r²SCAN gives Ag$_{2}$ScTi$_{2}$S$_{6}$ (silver scandium titanium sulfide) [P-31m, no. 162] a hull distance of 47 meV per atom, a cohesive energy of 4.65 eV per atom, a density of states at the Fermi level of 0.45 per eV per atom, a bare Sommerfeld coefficient of 11.8 mJ/(mol K²) and a mass per unit volume of 4.26 g/cm3.